[r²SCAN] orthorhombic ThFe2SiC (Cmcm): states at Fermi level with spin-orbit coupling = 0.14 per eV per atom